Compound, Symmetry, Functional, Remark, Result
monoclinic Hg₇Ag₂P₈Br₆, "C2/m, monoclinic", DFT (r2SCAN), -, unit cell volume 1143 Å³; number of formula units Z 2; volume per atom 24.84 Å³
trigonal SnCdCu₂O₄, "P3̄m1, trigonal", MACE-MPA-0 (machine-learned potential), -, unit cell volume 119.8 Å³; number of atoms in the cell 8
KTA (KTiO₅As), -, revPBE, -, unit cell volume 1000 Å³; number of atoms in the cell 64
gray As, "R3̄m, rhombohedral", B3LYP, it relaxed far from the starting structure, "unit cell volume (hexagonal axes, 6 atoms) 293.3 Å³"
tetragonal HgCu₂I₄, "I4̄, tetragonal", DFT (r2SCAN), -, unit cell volume (Z = 2) 470.8 Å³
Cs2AuCl, R-3m, DFT-PBEsol, -, "unit cell volume (hexagonal axes, Z = 3) 514.3 Å³; volume per atom 42.86 Å³"
monoclinic Zn₂Ge₂As₃P, "C2, monoclinic", hybrid DFT (HSE06), -, unit cell volume 353.0 Å³; number of atoms in the cell 16
monoclinic ZnN₄H₈Te, "P2₁, monoclinic", r2SCAN+rVV10, -, unit cell volume (56 atoms) 578.5 Å³
wurtzite CdS, -, DFT-PBE, -, unit cell volume (Z = 2) 106.2 Å³; volume per atom 26.56 Å³
orthorhombic PtPdSi₂, "Pmc2₁, orthorhombic", DFT (r2SCAN), -, unit cell volume (Z = 2) 119.4 Å³; volume per atom 14.93 Å³
Sb3Al2P3As2, Imm2, DFT-PBEsol, -, unit cell volume 512.4 Å³; number of formula units Z 2; volume per atom 25.62 Å³
A15 IrMo₃, -, DFT (r2SCAN), -, unit cell volume (Z = 2) 122.6 Å³
trigonal Ga₄K₂O₇, "P3̄1m, trigonal", DFT (r2SCAN), -, unit cell volume (Z = 1) 154.6 Å³
hexagonal Al₆Sc₂Y, "P6/mmm, hexagonal", MS-B86bl, -, unit cell volume 176.4 Å³; number of atoms in the cell 9
tetragonal CuAg₅Ni₄, "P4/mmm, tetragonal", MACE-MPA-0 (machine-learned potential), -, unit cell volume 145.4 Å³; number of formula units Z 1; volume per atom 14.54 Å³
hexagonal GaBeLa, "P6̄m2, hexagonal", DFT (r2SCAN), -, unit cell volume (3 atoms) 65.43 Å³